Calculated properties

vdW-DF run on La2Cu2GeAl [P-6m2] finished: density of states within about 0.2 eV of the Fermi level = 0.795 states/eV per atom
PBE0 run on HfSiO4 [I41/amd], vacancy of Hf next to interstitial H (remark: v_Hf–H_i(-5) may not be converged; v_Hf(-4) may not be converged) finished: binding energy (positive if they attract) (v_Hf(-4) + H_i(-1) → v_Hf–H_i(-5)) = -0.92 eV
DFT-r2SCAN run on In₃Zr₃Hf₂ [Immm, orthorhombic] finished: states at Fermi level with spin-orbit coupling = 0.71 per eV per atom
DFT-r2SCAN run on langasite-type strontium niobium gallium silicate (remark: signs depend on the cell's orientation) finished: ions' part of the Pockels coefficient (r11) = -0.04 pm/V, ions' part of the Pockels coefficient (r41) = 0.17 pm/V
r2SCAN+rVV10 run on tin(II) chloride [C2/m, monoclinic], +2.4% biaxial strain in the (100) plane finished: longest distance from Cl to its first shell of neighbours = 2.913 Å, strain normal to the (100) plane = -4.143 %
DFT-HSE06 run on AuBiS₂ [Pm, monoclinic] finished: calculated band gap = 1.39 eV
DFT-r2SCAN run on ZnCuAgSiTe₄ [I-4, tetragonal] finished: shear modulus = 22 GPa, Young's modulus = 57 GPa
DFT-r2SCAN run on BaNi [Cmcm] finished: mean Bader charge (Ba) = 0.97 e, mean Bader charge (Ni) = -0.97 e